Task: estimate the r²SCAN+rVV10 result for rock-salt RbI (Fm-3m).
Answer: incompressibility 13 GPa
Measurements on RbI (Fm-3m) find a bulk modulus of 10.6 GPa (rocksalt, 293 K).